monoclinic Mg2GeSiN4 (space group P2_1) by DFT-LDA → unit cell volume (16 atoms) 177.3 Å³, volume per atom 11.08 Å³
rhombohedral CaNi4O8 (space group R-3m) by PET-OMat-S (machine-learned potential) → unit cell volume (hexagonal axes, 39 atoms) 472.9 Å³